Computed values

Compound, Space group, Functional, Unit-cell volume [Å³], Number of formula units Z, Volume per atom [Å³]
Zr5C4N, Immm, PET-OMat-S (machine-learned potential), 257.8, 2, 12.89